Computed values

compound; symmetry; case; functional; result
tetragonal Cu₂BeSnSe₄; I4̄; point defect Hᵢ, growth conditions giving the lowest defect formation energy; r2SCAN with HSE06 band edges; "E_f(q = +1, EF = E_VBM) 1.08 eV; E_f(q = 0, EF = E_VBM) 2.15 eV; E_f(q = -1, EF = E_VBM) 2.99 eV"
orthorhombic antimony sesquioxide; Pccn; point defect Sn(Sb), growth conditions giving the lowest defect formation energy; r2SCAN with HSE06 band edges; "E_f(q = 0, EF = E_VBM) 1.50 eV; E_f(q = -1, EF = E_VBM) 2.49 eV"